Computed values

a learned potential, which relaxed it where DFT didn't gives hexagonal Ti₂CuB₂ [P-6m2, no. 187] a volume, as a learned potential alone relaxes it of 11.37 Å³ per atom, a formation energy, as a learned potential alone relaxes it of -0.508 eV per atom and an energy above rivals, as a learned potential alone relaxes it of 167 meV per atom.
r2SCAN+U predicts that orthorhombic Sr₂CoMnO₅ [Ima2, no. 46] has a density of 5.14 g/cm³ and an energy above competing phases of 51 meV/atom.
DFT (PBE) gives orthorhombic NdMn₂SiC [Cmcm, no. 63] a bulk modulus of 140 GPa.
optB86b-vdW predicts that monoclinic PtIrSe₄ [P2/m, no. 10] has a volume of 20.2 Å³ per atom.
DFT (PBEsol) predicts that rock-salt AgCl [Fm-3m, no. 225] (-0.75% strain applied along the [110] axis) has a static permittivity of 12.1. In the lab, unstrained AgCl (cerargyrite, Fm-3m) shows a static permittivity of 12.3.
DFT (PBEsol) gives scheelite-type CaMoO₄ an elastic constant C33 of 126.8 GPa, an elastic constant C44 of 33.00 GPa, a Poisson's ratio (Hill average) of 0.306, a longitudinal speed of sound in a polycrystal of 5.498 km/s, a transverse speed of sound in a polycrystal of 2.905 km/s and an elastic Debye temperature of 413.4 K. As measured, it has a C33 of 126.5 GPa (tetragonal, single crystal, 298 K), a C44 of 36.9 GPa (single crystal, 293 K), a Poisson's ratio of 0.29, a longitudinal speed of sound of 5.634 km/s (293 K, Hill average from single-crystal elastic constants), a transverse speed of sound of 3.066 km/s (tetragonal, single crystal, 298 K, Hill average of single-crystal constants, adiabatic, ultrasonic pulse) and a Debye temperature of 432.8 K (298 K, from elastic constants, Hill average from single-crystal elastic constants, ultrasonic pulse).
DFT (r2SCAN) gives hexagonal NbAuAl [P-6m2, no. 187] a volume of 16.9 Å³ per atom.
PET-OMAD-S (machine-learned potential) predicts that triclinic ordered Sb₂Se₁.₅Te₁.₅ [P-1, no. 2] has a shear modulus (Hill average) of 16.33 GPa, a Young's modulus (Hill average) of 41.82 GPa, a Poisson's ratio (Hill average) of 0.281, a longitudinal speed of sound in a polycrystal of 2.901 km/s, a transverse speed of sound in a polycrystal of 1.602 km/s and an elastic Debye temperature of 173.2 K.
r2SCAN+rVV10 predicts that monoclinic RbGaRu₂O₆ [P2₁/m, no. 11] has a largest atomic moment of 0.60 μB, a magnetisation of 0.16 T, a size of the spin polarisation at Fermi level of 100 % and a lead of parallel spins over the best other order of 0.0 meV per magnetic atom.
DFT (PBE) gives cubic GaB₃P₄ [P-43m, no. 215] (ordered P-42m structure) a calculated band gap of 0.40 eV.
DFT (r2SCAN) predicts that Heusler Ni₂MnIn has a density of 8.71 g/cm³, a cohesive energy of 3.94 eV/atom and a states at Fermi level of 0.825 per eV per atom.
DFT (r2SCAN) predicts that tetragonal Li₂Cu₂O₃ [P4/mmm, no. 123] has a calculated band gap of 0.00 eV.
DFT (r2SCAN) gives a free-standing 2D crystal of NbSe₂ (bilayer, 0° twist, Se atop Se) a density of states within about 0.2 eV of the Fermi level of 0.864 states/eV per atom.
r2SCAN+rVV10 gives NaFePdF6 [P312] a density of 4.52 g/cm³ and a cohesive energy of 4.08 eV/atom.
DFT (r2SCAN) predicts that tetragonal KCrAs [P4/nmm, no. 129] has a density of 3.68 g/cm³, a cohesive energy of 2.83 eV/atom and a states at Fermi level of 0.39 per eV per atom.
r2SCAN+rVV10 predicts that Mg4Hg3F12 [R3] has an energy of formation of -2.90 eV per atom.